Q: What does r2SCAN meta-GGA give for Mo2MgCaN6 (P1)?
A: The computed band gap is 0.49 eV.